formula; symmetry; theory; result
CrHgIrO6; C2; DFT-r2SCAN; "Hg 5d partial density of states at the Fermi level per eV per Hg atom 0.027; Cr 3d partial density of states at the Fermi level per eV per Cr atom 0.47; Ir 5d partial density of states at the Fermi level per eV per Ir atom 0.16; O 2p partial density of states at the Fermi level per eV per O atom 0.087"
Au6MgY; C2/m; DFT-r2SCAN; "Y 4d partial density of states at the Fermi level per eV per Y atom 0.72; Au 5d partial density of states at the Fermi level per eV per Au atom 0.072"